compound  symmetry  system  theory  remark  result
film of Cmcm YSi (010) on Pna21 ZnCl2 (010)  -  -  r2SCAN+rVV10  this method failed a lab check: work of separation  interface separation energy 1.37 J/m²
Ba2Ir2Sn2B  C2/m  -  r2SCAN  -  mean interband ε″ (800–2500 nm) 20
Bi2Se  P-3m1  neutral selenium vacancy, Se-rich growth conditions, 2c site at fractional coordinates (0, 0, 0.36)  r2SCAN+rVV10  -  formation energy before relaxation 1.29 eV
La2Zr2O7  C2/m  zirconium-site manganese, in the growth limit that most favours this defect  r2SCAN with HSE06 band edges  -  E_f(q = -1, E_F = E_VBM) 4.36 eV; E_f(q = -2, E_F = E_VBM) 8.03 eV; E_f(q = -3, E_F = E_VBM) 14.29 eV
Rb2LuSi4O10F  P21/m  -  r2SCAN  -  mean Rb Bader volume 26.0 Å3; mean Lu Bader volume 11.9 Å3; mean Si Bader volume 2.8 Å3; mean O Bader volume 17.9 Å3; mean F Bader volume 16.1 Å3
Fr3RbNa2Bi2  P3m1  -  r2SCAN+rVV10  -  hole effective mass in the ab plane 3.0 m_e; effective hole mass along the crystallographic c axis 3.5 m_e
Hf6Ga2As  P-62m  -  r2SCAN  -  density of states at the Fermi energy including spin-orbit interaction 0.58 per eV per atom
Ba2Ca2Zn3As3F5  P4/nmm  -  HSE06  -  calculated E_g (direct) 0.70 eV
MgB7  Imma  600 K  r2SCAN  -  median free path of the heat carriers 5.4 nm; median v_g of heat-carrying phonons 4.0 km s⁻¹; thermal-conductivity-weighted median phonon lifetime 1.3 ps
MnP4  Cc  phosphorus-site selenium, Wyckoff position 4a at (0.2, 0.25, 0.44), chemical potentials most favourable to the defect  r2SCAN with HSE06 band edges  further charges may be stable  defect formation enthalpy with the Fermi energy at midgap 1.17 eV
3R-AgNiO2  R-3m  -  r2SCAN+U  -  E_hull 0.0 meV atom⁻¹; ρ 7.18 g/cm3
ScSiS3  R-3  -  HSE06  -  calculated E_g (direct) 2.15 eV